Simulation summary

[r2SCAN meta-GGA] Co4Ni7Ir [P-1]: E_above_hull = 16 meV/atom, cohesive energy (E_coh) = 4.89 eV/atom, N(E_F) = 0.86 per eV per atom, bare linear specific-heat coefficient γ_b = 24.4 mJ/(mol K²), density ρ = 10.57 g/cc, formation energy with SOC = -0.006 eV/atom
[r2SCAN+U] SrAc3Fe4O12 [Amm2]: E_above_hull = 5 meV/atom, N(E_F) = 0.10 per eV per atom, bare linear specific-heat coefficient γ_b = 4.8 mJ/(mol K²), density ρ = 7.93 g/cc, formation energy with SOC = -2.689 eV/atom
[r2SCAN meta-GGA] TiTa2Ir [P42/mmc]: E_above_hull = 1 meV/atom, cohesive energy (E_coh) = 7.51 eV/atom, N(E_F) = 0.56 per eV per atom, bare linear specific-heat coefficient γ_b = 5.32 mJ/(mol K²), density ρ = 15.09 g/cc, formation energy with SOC = -0.597 eV/atom
[r2SCAN meta-GGA] Y4CoPt3 [Pmm2]: E_above_hull = 61 meV/atom, cohesive energy (E_coh) = 5.78 eV/atom, N(E_F) = 0.70 per eV per atom, bare linear specific-heat coefficient γ_b = 13.28 mJ/(mol K²), density ρ = 9.40 g/cc, formation energy with SOC = -0.980 eV/atom
[r2SCAN meta-GGA] Y2ScRh3 [P4/mmm]: E_above_hull = 25 meV/atom, cohesive energy (E_coh) = 5.68 eV/atom, N(E_F) = 0.39 per eV per atom, bare linear specific-heat coefficient γ_b = 5.52 mJ/(mol K²), density ρ = 7.83 g/cc
[r2SCAN meta-GGA] W2Fe3Si [P63/mmc]: E_above_hull = 0.0 meV/atom, cohesive energy (E_coh) = 5.92 eV/atom, N(E_F) = 0.51 per eV per atom, bare linear specific-heat coefficient γ_b = 7.20 mJ/(mol K²), density ρ = 12.33 g/cc, formation energy with SOC = -0.143 eV/atom
[r2SCAN meta-GGA] Mg3Ag12Zn [P4/mmm]: E_above_hull = 8 meV/atom, cohesive energy (E_coh) = 2.66 eV/atom, N(E_F) = 0.25 per eV per atom, bare linear specific-heat coefficient γ_b = 9.6 mJ/(mol K²), density ρ = 8.63 g/cc
[r2SCAN meta-GGA] Sc5Pt2Ga5 [C2/m]: E_above_hull = 60 meV/atom, cohesive energy (E_coh) = 4.68 eV/atom, N(E_F) = 0.48 per eV per atom, bare linear specific-heat coefficient γ_b = 13.7 mJ/(mol K²), density ρ = 7.25 g/cc, formation energy with SOC = -0.869 eV/atom
[r2SCAN meta-GGA] Ca2Ag2Zn [P4/mbm]: E_above_hull = 87 meV/atom, cohesive energy (E_coh) = 2.49 eV/atom, N(E_F) = 0.53 per eV per atom, bare linear specific-heat coefficient γ_b = 6.25 mJ/(mol K²), density ρ = 4.99 g/cc
[r2SCAN meta-GGA] MgNi2Sn [P63/mmc]: E_above_hull = 11 meV/atom, cohesive energy (E_coh) = 3.81 eV/atom, N(E_F) = 0.46 per eV per atom, bare linear specific-heat coefficient γ_b = 4.36 mJ/(mol K²), density ρ = 7.28 g/cc, formation energy with SOC = -0.235 eV/atom
[r2SCAN+U] MnFeO4 [P2/c]: E_above_hull = 125 meV/atom, N(E_F) = 0.23 per eV per atom, bare linear specific-heat coefficient γ_b = 3.18 mJ/(mol K²), density ρ = 5.08 g/cc
[r2SCAN meta-GGA] ErCu2Si2 [I4/mmm]: E_above_hull = 0.0 meV/atom, N(E_F) = 0.22 per eV per atom, bare linear specific-heat coefficient γ_b = 2.55 mJ/(mol K²), density ρ = 7.62 g/cc
[r2SCAN+rVV10] SrPtSb2 [Cmcm]: E_above_hull = 54 meV/atom, cohesive energy (E_coh) = 4.25 eV/atom, N(E_F) = 0.30 per eV per atom, bare linear specific-heat coefficient γ_b = 2.84 mJ/(mol K²), density ρ = 8.22 g/cc, formation energy with SOC = -0.819 eV/atom
[r2SCAN+rVV10] Pu3ICl7 [P3m1]: E_above_hull = 127 meV/atom, cohesive energy (E_coh) = 4.23 eV/atom, N(E_F) = 0.72 per eV per atom, bare linear specific-heat coefficient γ_b = 18.7 mJ/(mol K²), density ρ = 4.74 g/cc, formation energy with SOC = -2.200 eV/atom
[r2SCAN+rVV10] Ag4Sn2Se5 [R-3m]: E_above_hull = 137 meV/atom, cohesive energy (E_coh) = 3.17 eV/atom, N(E_F) = 0.49 per eV per atom, bare linear specific-heat coefficient γ_b = 12.8 mJ/(mol K²), density ρ = 6.47 g/cc, formation energy with SOC = -0.151 eV/atom
[r2SCAN meta-GGA] Sc3RuRh2Ga3 [P-62m]: E_above_hull = 41 meV/atom, cohesive energy (E_coh) = 5.01 eV/atom, N(E_F) = 0.77 per eV per atom, bare linear specific-heat coefficient γ_b = 16.38 mJ/(mol K²), density ρ = 7.28 g/cc
[r2SCAN meta-GGA] MgIrPdGa [Pmmm]: E_above_hull = 0.0 meV/atom, cohesive energy (E_coh) = 4.57 eV/atom, N(E_F) = 0.28 per eV per atom, bare linear specific-heat coefficient γ_b = 2.64 mJ/(mol K²), density ρ = 11.32 g/cc, formation energy with SOC = -0.608 eV/atom
[r2SCAN meta-GGA] Gd2Au5Al10Si2 [I4/mmm]: E_above_hull = 17 meV/atom, cohesive energy (E_coh) = 4.28 eV/atom, N(E_F) = 0.25 per eV per atom, bare linear specific-heat coefficient γ_b = 11.2 mJ/(mol K²), density ρ = 7.68 g/cc, formation energy with SOC = -0.607 eV/atom
[r2SCAN meta-GGA] Mg3PtGa3 [C2/m]: E_above_hull = 39 meV/atom, cohesive energy (E_coh) = 3.19 eV/atom, N(E_F) = 0.26 per eV per atom, bare linear specific-heat coefficient γ_b = 4.27 mJ/(mol K²), density ρ = 6.25 g/cc, formation energy with SOC = -0.421 eV/atom
[r2SCAN+rVV10] NiAlTe [R3m]: E_above_hull = 22 meV/atom, cohesive energy (E_coh) = 4.21 eV/atom, N(E_F) = 0.21 per eV per atom, bare linear specific-heat coefficient γ_b = 1.47 mJ/(mol K²), density ρ = 6.02 g/cc, formation energy with SOC = -0.486 eV/atom
[r2SCAN meta-GGA] SrRhPdAl5 [Imm2]: E_above_hull = 21 meV/atom, cohesive energy (E_coh) = 4.35 eV/atom, N(E_F) = 0.40 per eV per atom, bare linear specific-heat coefficient γ_b = 7.60 mJ/(mol K²), density ρ = 4.77 g/cc
[r2SCAN meta-GGA] Ag2Ga2Sn [C2/m]: E_above_hull = 129 meV/atom, cohesive energy (E_coh) = 2.81 eV/atom, N(E_F) = 0.30 per eV per atom, bare linear specific-heat coefficient γ_b = 3.50 mJ/(mol K²), density ρ = 8.07 g/cc, formation energy with SOC = 0.123 eV/atom
[r2SCAN meta-GGA] Tl2Ca2RuO6 [C2/m]: E_above_hull = 105 meV/atom, cohesive energy (E_coh) = 4.61 eV/atom, N(E_F) = 0.15 per eV per atom, bare linear specific-heat coefficient γ_b = 3.8 mJ/(mol K²), density ρ = 6.55 g/cc, formation energy with SOC = -1.710 eV/atom
[r2SCAN meta-GGA] Sc5Ir4Ag [P4/mmm]: E_above_hull = 0.0 meV/atom, cohesive energy (E_coh) = 6.12 eV/atom, N(E_F) = 0.27 per eV per atom, bare linear specific-heat coefficient γ_b = 6.3 mJ/(mol K²), density ρ = 10.61 g/cc, formation energy with SOC = -0.957 eV/atom